Computed values

Li3Np2TiS6 (space group C2/m) / r2SCAN shifted to the HSE06 gap / calculated onset above band gap: 0.20 eV / onset of direct absorption at 10 per μm: 1.29 eV / efficiency of an ideal solar cell 0.5 μm thick by direct absorption: 26.3 %
CHf2N3Zr2 (space group Pmmm) / PET-MAD-S 1.6 (machine-learned potential) / lowest optical phonon at the zone centre (negative if imaginary): 95.35 cm⁻¹
K2HgSnTe2Se2 (space group Fmm2) / r2SCAN+rVV10 / field gradient Vzz (Te): -45.2 ×10²¹ V/m² / field gradient's asymmetry (Te): 1 / field gradient Vzz (Se): -27.1 ×10²¹ V/m² / field gradient's asymmetry (Se): 0.99
Al6Cu6Y (space group Immm) / r2SCAN / plasma frequency: 5.39 eV / rms Fermi velocity: 8.22 ×10⁵ m/s / resistivity times mean free path: 14.5 ×10⁻¹⁶ Ω m² / lowest plasma frequency: 4.82 eV / highest plasma frequency: 6.29 eV / resistivity times mean free path along best axis: 10.6 ×10⁻¹⁶ Ω m²
Sb4SiTe7 (space group P-3m1) / HSE06 / calculated band gap: 0.46 eV
Cr2F12K (space group P-1) / r2SCAN+U+rVV10 / field gradient Vzz (K): 0.69 ×10²¹ V/m² / field gradient's asymmetry (K): 0.24 / quadrupole coupling size (K): 1.01 MHz / highest NQR line (K): 0.511 MHz / field gradient Vzz (Cr): 6.03 ×10²¹ V/m² / field gradient's asymmetry (Cr): 0.16
AsO3RbSr (space group P2_13), temperature: 300 / r2SCAN / lattice thermal conductivity in its best direction at 300 K by the Boltzmann equation in r2SCAN: 0.78 W/(m K) / mean lattice thermal conductivity with one isotope of each element at 300 K by the Boltzmann equation in r2SCAN: 0.78 W/(m K) / share of the heat-carrying phonons' scattering that is by four-phonon collisions at 300 K by the Boltzmann equation in r2SCAN: 14.9 % / free path beyond which half of the heat is carried at 300 K by the Boltzmann equation in r2SCAN: 20.5 nm / lattice thermal conductivity along a at 300 K by the Boltzmann equation in r2SCAN: 0.78 W/(m K) / lattice thermal conductivity along b at 300 K by the Boltzmann equation in r2SCAN: 0.78 W/(m K)
FeAgZn2 (space group P4/mmm) / r2SCAN / bulk modulus: 118 GPa
Ag2GaSr (space group R-3m) / r2SCAN / formation energy: -0.27 eV/atom
Cs2K3IrO6 (space group C2/m) / HSE06 / calculated band gap: 1.29 eV
MnCoPtNi (space group Pmmm), -1.5% biaxial strain in the (001) plane / PBEsol / lowest optical phonon at the zone centre (negative if imaginary): 150.1 cm⁻¹
B2Ca3PdPt6 (space group R-3m) / r2SCAN / states at Fermi level with spin-orbit coupling: 0.20 per eV per atom
MoTa3W4 (space group P4/mmm), zirconium atom occupying a tantalum lattice site (Zr(Ta)) (site 2 of 2), site fraction 1/12 / PBEsol / substitution energy: 0.74 eV
C17H20O2 (space group P-1) / r2SCAN+rVV10 / energy above hull: 130 meV/atom / cohesive energy: 4.87 eV/atom / density: 1.35 g/cm³
BaAu2GaSn (space group P4/nmm) / r2SCAN / field gradient Vzz (Ba): 1.88 ×10²¹ V/m² / field gradient's asymmetry (Ba): 0.00 / quadrupole coupling size (Ba): 10.7 MHz / highest NQR line (Ba): 5.35 MHz / field gradient Vzz (Ga): -3.59 ×10²¹ V/m² / field gradient's asymmetry (Ga): 0.00
cubic ScAl3(100)/cubic PbTe(100) interface / r2SCAN+rVV10 (remark: this method failed a lab check: work of separation) / work of separation: 1.12 J/m²
t-Na3S4Sb / r2SCAN shifted to the HSE06 gap / refractive index at 589 nm (across c): 2.25 / refractive index at 589 nm (along c): 2.22
CaIn3Zn (space group I4mm) / r2SCAN / quadrupole coupling size (Zn): 6.89 MHz / highest NQR line (Zn): 2.07 MHz
malayaite (CaO5SiSn) / r2SCAN / electron Frohlich coupling: 3.02 / electron polaron binding: 151 meV / electron polaron mass: 0.83 m_e / hole Frohlich coupling: 8.26 / mean longitudinal polar phonon: 48 meV
CuGeInS4 (space group I-4), neutral germanium vacancy (V(Ge)), germanium-rich environment / r2SCAN / change of net moment: 0.0 μB
Y3Ru2Ga4 (space group C2/m) / r2SCAN / interband ε2 (3 eV): 10 / interband ε2 (5 eV): 8.0
Sb2Sr (space group P2_1/m), hole-type charge carriers / r2SCAN + SOC (remark: The undoped crystal's own electrons and holes change the coefficient by 10 μV/K or more up to 10¹⁹ per cm³ at 300 K, up to 10²⁰ at 600 K and up to 10²⁰ at 900 K, and the second set's often at heavier doping and lower temperature too. Those values, of which some even have their sign reversed, hang on the gap, and on giving electrons and holes the same relaxation time. r2SCAN usually makes a gap too narrow. HSE06 gives these bands a gap of 0.07 eV) / Seebeck coefficient at 900 K (doping 1e+18 per cm³): -50 μV/K / Seebeck coefficient at 900 K (doping 1e+19 per cm³): -43 μV/K / Seebeck coefficient at 900 K (doping 1e+20 per cm³): 25 μV/K / Seebeck coefficient at 900 K (doping 1e+21 per cm³): 65 μV/K
CsKNi(CN)4 (space group C2/c) / r2SCAN / highest polar longitudinal frequency: 2168 cm-1
S3Ta (space group P2_1/m) / r2SCAN+rVV10 / bulk modulus: 62 GPa
Ag2AuSn2 (space group P-1) / r2SCAN / bulk modulus: 67 GPa
As6Hf4O24Sr (space group R-3) / r2SCAN / elastic constant (C15): -1.6 GPa
InSY3 (space group Cmcm), selenium atom occupying a sulfur lattice site (Se(S)), site fraction 1/6 / r2SCAN / density of states within about 0.4 eV of the Fermi level: 0.708 states/eV per atom
ClNbO8Pb2Se2 (space group P2_1), thallium atom occupying a lead lattice site (Tl(Pb)), 2a position (0.18, 0, 0.2), optimal growth conditions for forming this defect / r2SCAN with HSE06 band edges (remark: further charges may be stable) / formation energy with Fermi level in mid gap: 0.52 eV
Pd2AlSn4 (space group R-3m) / r2SCAN / colour CIELAB (L*): 87 / colour CIELAB (a*): -1 / colour CIELAB (b*): 1 / colour CIELAB (C*): 2
alpha-CaN2Si, antisite nitrogen on the silicon sublattice (N(Si)), Wyckoff 8c, x = 0.23, y = 0.52, z = 0.81, in the chemical potential limit that most favors the defect / r2SCAN with HSE06 band edges (remark: further charges may be stable) / formation energy with Fermi level in mid gap: 7.01 eV
LiO6Pb2Ti (space group R3), -3% uniaxial deformation along [1-100] / PBEsol / density of states within about 0.2 eV of the Fermi level: 0.283 states/eV per atom / energy relative to the unstrained cell: 5.216 meV/atom / uniaxial stress, positive in tension: -4.201 GPa
L12 Ni3Si(110)/face-centered cubic Al(110) interface, fit 2 / r2SCAN+rVV10 / work of separation: 4.78 J/m² / shortest distance across: 2.33 Å / contact potential: 0.267 eV